* Ca3ZrSi2O9 [P21/c]: hybrid DFT (HSE06) conventional cell volume 785.4 Å³, number of formula units Z 4
* hcp Zn: MACE-MPA-0 (machine-learned potential) conventional cell volume 30.37 Å³, number of atoms in the cell 2
* NbWMo₆ [P4/mmm, no. 123]: PET-OMat-S (machine-learned potential) conventional cell volume (8 atoms) 128.9 Å³, volume per atom 16.11 Å³
* Fr₂Hg₃Te₂ [C2/m, no. 12]: r²SCAN+rVV10 conventional cell volume (Z = 2) 559.7 Å³
* Ba₂Cu [P-3m1, no. 164]: SOGGA conventional cell volume 133.2 Å³, number of formula units Z 1
* Sc₄Ru₃Pd [Cmmm, no. 65]: PET-OMat-S (machine-learned potential) conventional cell volume 270.2 Å³, number of atoms in the cell 16
* Ba2La2NbAs5 [P21/m]: DFT (r2SCAN) conventional cell volume 1245 Å³, number of formula units Z 4
* RbMnSe₂ [I-4m2, no. 119]: DFT-PBEsol conventional cell volume 214.7 Å³, number of formula units Z 2